First-principles data

CsCuCrTeSe2 (P21/m)
functional: HSE06 hybrid DFT
calculated band gap: 0.0 eV